Crystal & Symmetry & Functional & Total spin moment [μB/formula unit] \\
\hline
CsCO$_2$N$_4$ & No. 2 & r2SCAN & 0.00 \\